Simulation summary

Calculations on ideal β-cristobalite gallium phosphate with PBEsol yield a unit cell volume (24 atoms) of 451.5 Å³ and a volume per atom of 18.81 Å³. Calculations on Ba2SiSe2S2 (space group P2_1/m) with r2SCAN yield a unit-cell volume (14 atoms) of 407.1 Å³ and a volume per atom of 29.08 Å³. Calculations on CdO (space group F-43m) with WC yield a unit cell volume of 128.7 Å³ and a number of atoms in the cell of 8. Calculations on Ni5Al4Ge (space group P4/mmm) with LDA yield a unit cell volume of 115.6 Å³ and a number of formula units Z of 1. With HSE06+D3, we obtain for Ag4BiSb3O4S4 (space group I4mm) a cell volume V of 533.9 Å³ and a number of atoms in the cell of 32. Calculations on TeMoO6 (space group Amm2) with rev-vdW-DF2 yield a conventional cell volume (16 atoms) of 194.5 Å³. Calculations on Li6YLuSb4 (space group C2/m) with HISS yield a unit cell volume (Z = 2) of 502.0 Å³. With r2SCAN+U, we obtain for BaCu4TiO(PO4)4 (space group P42_12) a unit cell volume (54 atoms) of 659.3 Å³. Calculations on BiSbSe3 (space group Cc) with MACE-MPA-0 (machine-learned potential) yield a unit cell volume (20 atoms) of 624.2 Å³ and a volume per atom of 31.21 Å³. With r2SCAN+rVV10, we obtain for Sb8Te9 (space group R-3m) a unit cell volume (hexagonal axes) of 1660 Å³ and a number of formula units Z of 3. With PBEsol, we obtain for V5Sn (space group Cmmm) a unit cell volume (12 atoms) of 169.6 Å³ and a volume per atom of 14.13 Å³. Calculations on Mg3Hg2Se5 (space group I-4m2) with r2SCANh yield a unit cell volume (20 atoms) of 548.0 Å³.